Simulation summary

Ga6AsP3Sb2 (P1) | PET-MAD-S 1.6+D3(BJ) (machine-learned potential) | lowest ω_opt(Γ) (< 0 if imaginary) 60.22 cm^-1
monoclinic AlBN2 (Pm, No. 6), biaxially strained by +1.2% in the (100) plane | r2SCAN+rVV10 | lowest ω_opt(Γ) (< 0 if imaginary) 282.9 cm^-1 | mean κ_lat (T = 300 K) 67.77 W m⁻¹ K⁻¹ | direction-averaged lattice contribution to the thermal conductivity at room temperature with every element isotopically pure 68.59 W m⁻¹ K⁻¹